[PET-OMAD-S (machine-learned potential)] rock-salt KBr: volume of the conventional unit cell = 280.9 Å³, number of formula units Z = 4